Computed values

Formula & Symmetry & Method & Remark & Result \\
\hline
Y$_2$Sc$_6$Sb$_3$As$_5$ & Imm2, no. 44 & PBEsol & - & conventional cell volume 725.3 Å³; number of formula units Z 2 \\
Pd$_{10}$Pt$_{12}$Cu$_5$ & F-43m, no. 216 & PBEsol & - & unit-cell volume 1539 Å³; number of formula units Z 4; volume per atom 14.25 Å³ \\
NbSi5C6 & P3m1 & PBEsol & - & unit cell volume 131.6 Å³; number of atoms in the cell 12 \\
SrPd$_2$GeP & I4mm, no. 107 & r2SCAN-L & - & conventional cell volume (10 atoms) 190.1 Å³ \\
HfGeS & P4/nmm, no. 129 & r²SCAN & - & unit cell volume 104.2 Å³; number of formula units Z 2 \\
AgZnNbO$_4$ & I-4, no. 82 & HSE06 & - & conventional cell volume (Z = 2) 237.0 Å³ \\
SrPt$_2$Cu$_3$ & P6/mmm, no. 191 & PBEsol & - & unit cell volume (6 atoms) 99.23 Å³; volume per atom 16.54 Å³ \\
indium(I) chloride (InCl) & Pm-3m, no. 221 & r²SCAN & - & volume of the conventional unit cell 55.18 Å³; number of formula units Z 1 \\
In$_4$Al$_3$N$_2$As$_5$ & R3m, no. 160 & PET-OMat-S (machine-learned potential) & - & cell volume (hexagonal axes, 42 atoms) 955.8 Å³; volume per atom 22.76 Å³ \\
Au8Ga2Sb & C2/m & r2SCAN-L & - & volume of the conventional unit cell (22 atoms) 422.0 Å³ \\
Mo$_3$B$_2$ & P4/mbm, no. 127 & mBEEF & - & unit-cell volume (10 atoms) 112.0 Å³ \\
SrPt$_2$As$_2$ & P2$_1$/c, no. 14 & PET-OMAD-S (machine-learned potential) & - & unit cell volume 392.4 Å³; number of formula units Z 4; volume per atom 19.62 Å³ \\
Sn$_3$Pb$_2$Si$_3$ & P3m1, no. 156 & PBEsol & - & cell volume V 239.9 Å³; number of formula units Z 1 \\
Zr$_4$Se$_5$S$_3$ & Cm, no. 8 & GFN1-xTB (tight binding) & - & volume of the conventional unit cell 548.3 Å³; number of formula units Z 2; volume per atom 22.85 Å³ \\
NiMnTe & F-43m, no. 216 & r²SCAN & - & unit-cell volume (Z = 4) 214.9 Å³ \\
Pt6Cu5Si & Immm & r²SCAN & - & unit-cell volume 322.6 Å³; number of atoms in the cell 24 \\
SrAuSn2 & Cmcm & r²SCAN & - & cell volume (Z = 4) 442.4 Å³; volume per atom 27.65 Å³ \\
InGa$_6$N$_7$ & I-4m2, no. 119 & HSE06 & - & unit-cell volume (Z = 2) 333.2 Å³ \\
Mo$_4$SeS$_7$ & Cm, no. 8 & GFN1-xTB (tight binding) & doubtful: it relaxed to a cell whose proportions differ from the given one's by over 8% & volume of the unit cell (24 atoms) 436.8 Å³ \\
NbTa$_2$ & Fd-3m, no. 227 & HSE06 & - & cell volume 449.1 Å³; number of atoms in the cell 24; volume per atom 18.71 Å³ \\
Pb$_2$S$_5$ & C2, no. 5 & optB86b-vdW & - & unit-cell volume (14 atoms) 353.5 Å³; volume per atom 25.25 Å³ \\
Zr$_3$Al$_2$ & P4/mbm, no. 127 & r²SCAN & - & unit-cell volume 205.3 Å³; number of atoms in the cell 10 \\
cubic perovskite rubidium magnesium fluoride & - & HSE06 & - & unit cell volume 68.05 Å³; number of atoms in the cell 5; volume per atom 13.61 Å³ \\
K$_2$Pb$_2$Si$_2$O$_7$ & P-3m1, no. 164 & r²SCAN & - & unit cell volume (Z = 1) 211.4 Å³ \\